Simulation summary

According to r2SCAN meta-GGA, BLiO₄Si (space group I4̄) has a frequency of the highest polar LO mode of 1182 cm-1.
At the r2SCAN meta-GGA level, Ca₃In₂O₆ (space group Pmc2₁) shows a frequency of the highest polar LO mode of 621 cm-1.